crystal, space group, theory, remark, ΔEf [eV/atom]
Mo₄Ta₃V₂, P3̄m1, hybrid DFT (HSE06), -, -0.1
Fr₅H₆K, C2/m, r2SCAN+rVV10, -, -0.2
Sr6GeN2, C2/m, r2SCAN+SOC, doubtful: it includes the strain energy of another functional's geometry, -0.6
N₆NbTi₅, P3̄m1, hybrid DFT (HSE06), -, -1.7
Bi2AsSe2, C2/m, r2SCAN+D4, -, -0.3
La₂O₂Se, I4/mmm, DFT (r2SCAN), -, -3.4
HfTi₅, Amm2, MS-PBEl, doubtful: it includes the strain energy of another functional's geometry, 0.0
Y2C electride, R-3m, DFT (r2SCAN), -, -0.4